Calculated properties

When Li2AgAu (space group Fm-3m) is calculated with DFT (r2SCAN), the electrical resistivity due to phonon scattering at 300 K in the direction of highest conductivity, calculated with r²SCAN is 8.24 uOhm cm, the resistivity ratio of the least conductive to the most conductive direction at the r2SCAN level is 1, the phonon-limited resistivity at 77 K from the Ziman formula (r2SCAN) is 1.64 uOhm cm, the r2SCAN phonon-limited TCR at 300 K is 0.361 % per K, the electron transport lifetime τtr at 300 K (Drude model, r2SCAN) is 11.1 fs and the Drude plasma frequency calculated with r2SCAN is 7.30 eV.